{"compound": "SrP8N14", "space_group": "Cmcm", "method": "HSE06 hybrid DFT", "electronic contribution to the dielectric constant": 3.78, "index of refraction (n)": 1.95, "optical birefringence": 0.042, "reflectivity below the band gap": 0.103, "electronic contribution to the polarizability [Å³ per formula unit]": 31.0}
{"compound": "intermetallic CaY3Ru2", "space_group": "P4/mmm", "method": "r2SCAN meta-GGA", "calculated energy gap [eV]": 0.00}
{"compound": "AgAlSiS4", "space_group": "I-4", "method": "r2SCAN meta-GGA", "average volume per atom [Å3/atom]": 22.1}
{"compound": "Sc5S6 (scandium sulfide)", "space_group": "C2/m", "method": "r2SCAN meta-GGA", "stiffness coefficient c44 [GPa]": 72.2, "stiffness coefficient c55 [GPa]": 71.8, "stiffness coefficient c66 [GPa]": 59.6, "stiffness coefficient c15 [GPa]": -19.1, "stiffness coefficient c25 [GPa]": 19.0, "stiffness coefficient c35 [GPa]": -0.1}
{"compound": "Yb(OH)2Cl", "space_group": "P21/m", "method": "HSE06 hybrid DFT", "calculated energy gap [eV]": 4.02}
{"compound": "Ge4SiS6", "space_group": "Cc", "system": "electrons as charge carriers", "method": "r²SCAN+SOC", "Seebeck coefficient α for a doping density of 1e+18/cm³ at 600 K [μV/K]": -663, "Seebeck coefficient α for a doping density of 1e+19/cm³ at 600 K [μV/K]": -465, "Seebeck coefficient α for a doping density of 1e+20/cm³ at 600 K [μV/K]": -269, "Seebeck coefficient α for a doping density of 1e+21/cm³ at 600 K [μV/K]": -97}
{"compound": "intermetallic Li2ZnSn", "space_group": "Fm-3m", "system": "hole-type charge carriers", "method": "HSE06+SOC", "Seebeck coefficient α for a doping density of 1e+18/cm³ at room temperature [μV/K]": 1, "Seebeck coefficient α for a doping density of 1e+19/cm³ at room temperature [μV/K]": 1, "Seebeck coefficient α for a doping density of 1e+20/cm³ at room temperature [μV/K]": 1, "Seebeck coefficient α for a doping density of 1e+21/cm³ at room temperature [μV/K]": 1}
{"compound": "La2Al3Si (lanthanum aluminum silicide)", "space_group": "Pmm2", "method": "r²SCAN+D3(BJ)", "remark": "doubtful", "density of states within about 0.2 eV of the Fermi energy [states/eV per atom]": 0.343}